DFT results

orthorhombic AlIn2Sb3 in Imm2, under uniaxial strain of -1% in the [100] direction by HSE -> N(E) within ~0.4 eV of EF 0.288 states/eV per atom
bixbyite Y2O3, interstitial nickel (Ni_i) diffusion, net charge 0 by HSE -> Em (3D) 1.59 eV
Bi2OSe2 in P4/nmm, (100) surface, ending in Bi2OSe2 over Bi2OSe2 by r2SCAN+rVV10 -> unoccupied surface-state position below the conduction band edge 0.30 eV, half the trace of the surface stress tensor (tensile positive) 0.4 N/m
cubic Ba4MnSb3O12 in Im-3m by HSE -> max abs(m) in Mn atomic spheres 4.22 Bohr magnetons
monoclinic Ce5Zr2O12 in C2/m by r2SCAN+U -> free-carrier plasma frequency 0.23 eV, vF,rms 0.17 ×10⁵ m/s, ρ·λ 176 ×10⁻¹⁶ Ω m², minimum plasma frequency 0.16 eV, ωp,max 0.30 eV, best-axis ρλ 112 ×10⁻¹⁶ Ω m²
tetragonal La4Mg3Co in P4/mmm by r²SCAN -> ρλ product along the least favorable axis 45.7 ×10⁻¹⁶ Ω m², transport spin polarization 26 %
Y2InTe4 in Fd-3m by r2SCAN+rVV10 -> small-sphere absorption in water over the 400–700 nm range 8.6 μm²/μm³, small-sphere absorption in water over the 700–1350 nm range 4.8 μm²/μm³
Ni4Ag2Si7 in C2/m by r²SCAN -> modulus of rigidity (G) 74.4 GPa, Young modulus 192 GPa, Poisson's ratio σ 0.29, calculated density 5.97 g/cm^3, inverse volume compressibility 152 GPa, A^U 0.55
tetragonal Al2SiTe in I-42d by r2SCAN+rVV10 -> maximum M2 (longitudinal acoustic mode) 11.37 10⁻¹⁵ s³/kg, largest Brillouin scattering figure of merit n⁷p²/ρv 21.3 10⁻⁹ m² s/kg, dn_avg/dP -4.82 10⁻³ per GPa, maximum stress-optic coefficient 29.8 per TPa
AlB2-type ScB2 by r²SCAN (remark: metallic, and in good metals electrons carry most of the heat) -> carrier thermal conductivity at 300 K according to the Wiedemann–Franz law 84 W/(m K), bulk/shear modulus ratio 0.96, longitudinal wave velocity 11.3 km/s, transverse speed of sound 7.46 km/s, Debye-averaged speed of sound 8.17 km/s, Debye temp. 1127 K, minimum lattice contribution to the thermal conductivity 3.1 W/(m K) [experiment: Debye temperature = 790 K (AlB2 type, calorimetric, corrected value from low-temperature heat capacity)]
orthorhombic HgGeSe in Pmn2_1, (1 1 0) facet, film 16.6 angstroms in thickness by HSE -> calculated VBM–CBM gap 0.24 eV
LiNiAsO4 in Pnma, (101) surface by r2SCAN+U -> surface energy σ 0.82 J m-2
trigonal RbCaNpBr6 in P-31c by r2SCAN+U -> convex hull distance ΔE_hull 24 meV atom⁻¹, calculated density 3.83 g/cm^3
hexagonal LaZn3P3 in P6_3/m by r²SCAN -> La 5d orbital occupancy per atom 2.0, La 4f orbital occupancy per atom 0.3, band center ε_4f − E_VBM of occupied La states -1.90 eV, Zn 3d orbital occupancy per atom 10, band center ε_3d − E_VBM of occupied Zn states -7.35 eV, P 3p orbital occupancy per atom 4.4
tetragonal Ba3Ti2S7 in I4/mmm by r2SCAN + SOC -> valence-band spin splitting 0.00 meV, spin-splitting coefficient αVB 0.00 eV Å, magnitude of the conduction-band spin splitting 0.00 meV, spin-splitting coefficient αCB 0.00 eV Å
tetragonal TlPaOS2 in P4/mmm by HSE -> calculated smallest valence-to-conduction band separation at the same k-point 2.35 eV, calculated fundamental gap including spin–orbit effects 1.99 eV, calculated lowest direct bandgap including spin-orbit interaction 2.07 eV
tetragonal Ir8Ni in I4/mmm, 5 GPa by MACE-MPA-0 (machine-learned potential) -> average volume per atom 13.9 A^3/atom
rhombohedral SrCr3(BO3)4 in R32 by r2SCAN+U -> modulus of rigidity (G) 75.6 GPa, Young modulus 199 GPa, Poisson's ratio σ 0.31, calculated density 4.03 g/cm^3, inverse volume compressibility 165 GPa, A^U 1.3
tetragonal AgMg2AlSe4 in I-42m, (1 0 1) facet, half a plane of Ag termination above Se, from the bulk band edges by HSE -> CBM depth below vacuum 3.55 eV
C6H11O5N in P1 by HSE -> calculated smallest valence-to-conduction band separation at the same k-point 6.74 eV, calculated fundamental gap including spin–orbit effects 6.61 eV
trigonal YbTiSbO6 in P312 by r²SCAN -> absolute local spin moment on Yb including SOC 0.86 Bohr magnetons, total spin mag. moment incl. SO coupling 0.91 μB per formula unit
monoclinic V2Pd6Pt in C2/m by r²SCAN -> largest magnetic moment from the spin density integrated over an atomic sphere 1.60 Bohr magnetons
Na2BaSi2O6 in P21, electrons by HSE06 + SOC -> (S²σ/τ)_max at T = 300 K 2.8 ×10¹⁰ W/(m K² s), (S²σ/τ)_max at T = 600 K 7.8 ×10¹⁰ W/(m K² s), (S²σ/τ)_max at T = 900 K 14 ×10¹⁰ W/(m K² s)
Rh2S3 (100)/ZnTe (100) interface by r2SCAN+rVV10 with HSE06 band edges -> valence band lineup (Rh2S3 measured from ZnTe) -0.00552 eV, conduction band lineup (Rh2S3 measured from ZnTe) -0.894 eV
tetragonal K2CaCdSb2 in P-4m2 by HSE -> calculated smallest valence-to-conduction band separation at the same k-point 1.37 eV, calculated fundamental gap including spin–orbit effects 1.19 eV, calculated lowest direct bandgap including spin-orbit interaction 1.19 eV
La6SbS4 in Cmcm by r2SCAN+rVV10 -> total magnetic moment per atom 0.00 μB per atom
orthorhombic HfO2 in Pca2_1, lanthanum-for-hafnium substitution neighboring a lanthanum-for-hafnium substitution by PBE0 -> trap level Et − Ev (−2/0) 1.40 eV
monoclinic Cs2RbK2ReO6 in C2/m by r²SCAN -> convex hull distance ΔE_hull 8 meV atom⁻¹, cohesive energy 4.16 eV per atom, calculated density 5.22 g/cm^3, DFT+SOC formation energy -1.788 eV per atom
tetragonal Hf3CoRu2 in P4/mmm by r²SCAN -> formation enthalpy -0.70 eV per atom
monoclinic K3VO(CO3)(O2)2 in Cm, p-type carriers by r2SCAN + SOC (remark: The holes are so heavy that they may hop rather than move in bands, which the calculation assumes) -> thermopower at 900 K for a doping level of 1e+18 cm⁻³ 816 μV/K, thermopower at 900 K for a doping level of 1e+19 cm⁻³ 617 μV/K, thermopower at 900 K for a doping level of 1e+20 cm⁻³ 418 μV/K, thermopower at 900 K for a doping level of 1e+21 cm⁻³ 216 μV/K
tetragonal La4HfN5 in I4 by r²SCAN -> imaginary part of the dielectric constant due to interband transitions at 0.5 eV 12, imaginary part of the dielectric constant due to interband transitions at 0.75 eV 3.1, imaginary part of the dielectric constant due to interband transitions at 1 eV 1.7, imaginary part of the dielectric constant due to interband transitions at 1.25 eV 1.8, imaginary part of the dielectric constant due to interband transitions at 1.5 eV 1.2, imaginary part of the dielectric constant due to interband transitions at 2 eV 2.4
VMn4Ga in C2/m by r²SCAN -> principal EFG component Vzz at the V site 1.78 ×10²¹ V/m², ηQ(V) 0.85, absolute value of eQV_zz/h at the vanadium nucleus 2.24 MHz, highest zero-field quadrupole resonance frequency of the V nuclei 0.442 MHz, principal EFG component Vzz at the Ga site 3.85 ×10²¹ V/m², ηQ(Ga) 0.29